Crystal, Space group, Functional, Lightness (L*), a*, CIELAB b*, Chroma in the CIE L*a*b* colour space
Mg3Ga3Sn, P63/m, r2SCAN, 93, 0.00, 0.00, 0.00
Y3Cu3Si, C2/m, r2SCAN, 76, 2, 10, 10
LaPt2Al2, P4/nmm, r2SCAN, 78, 3, 5, 6
Hf2AuSb3, P-4m2, r2SCAN, 73, 8, 4, 9
CaAu4As, F-43m, r2SCAN, 79, 1, 1, 1
LaMgZn2, P63/mmc, r2SCAN, 84, 1, 0.00, 1
Ti4InC2Se, P-6m2, r2SCAN, 75, 1, 8, 8
Ni5Al2Ge, I4/mmm, r2SCAN, 80, -3, 12, 12